Simulation summary

With r2SCAN+rVV10, we obtain for RbAuAs2 (C2/m) a magnetic moment of 0.00 μB/formula unit.

With r2SCAN, we obtain for ZnInGeAs3 (I-42d) a total spin moment per formula unit of 0.00 μB.